First-principles data

HfBeB (P63/mmc) by r²SCAN+rVV10 -> net moment 0.00 μB per atom
rhombohedral Mn2CuNaO6 (R3) by r²SCAN+U (remark: the magnetic order is undecided) -> net moment 0.40 μB per atom
Sr2Bi3 (Pnna) by r2SCAN -> net moment 0.00 μB per atom
orthorhombic CrLiCl2F (Pmmm) by r²SCAN+U -> net moment 0.00 μB per atom
orthorhombic ZnSrSb2 (Pnma) by r²SCAN+rVV10 -> net moment 0.00 μB per atom
tetragonal CuHoSb2 (P4/nmm) by r²SCAN+rVV10 (remark: 4f moments left out) -> net moment 0.00 μB per atom
bcc Al by r2SCAN -> net moment 0.00 μB per atom
orthorhombic SnGd2S5 (Pbam) by r²SCAN+rVV10 -> net moment 0.00 μB per atom
cubic Hg3Th (Fm-3m) by r2SCAN -> net moment 0.00 μB per atom
rhombohedral CuAsF6 (R-3) by r2SCAN -> net moment 0.00 μB per atom
cubic Ga2Ni21B6 (Fm-3m) by r2SCAN (remark: the magnetic order is undecided) -> net moment 0.07 μB per atom
KMn4AsTe3 (I4mm) by r²SCAN+rVV10 -> net moment 0.00 μB per atom
orthorhombic HgCu2S3 (Imm2) by r2SCAN -> net moment 0.00 μB per atom
RhRuBr6 (P-31m) by r²SCAN+rVV10 -> net moment 0.00 μB per atom
tetragonal Sn9Au7Sr4 (P-4m2) by r2SCAN -> net moment 0.00 μB per atom
trigonal PbCsClF2 (P3m1) by PBEsol -> net moment 0.00 μB per atom
orthorhombic MoGdBaO4 (Cmcm) by r2SCAN -> net moment 0.00 μB per atom
monoclinic Zn3Cs2N2S (Pc) by r2SCAN -> net moment 0.00 μB per atom
cubic W2NaO6 (Fm-3m) by r2SCAN -> net moment 0.00 μB per atom
hexagonal InPt2As (P-6m2) by PBEsol -> net moment 0.00 μB per atom
hexagonal LiB3 (P6/mmm) by r2SCAN -> net moment 0.00 μB per atom
MgPd4P2 (Cmmm) by r²SCAN+rVV10 -> net moment 0.00 μB per atom
orthorhombic CoSiAs2O6 (Ima2) by r²SCAN+U (remark: the magnetic order is undecided) -> net moment 0.30 μB per atom
hexagonal AlGaTi4N2 (P-6m2) by r2SCAN -> net moment 0.00 μB per atom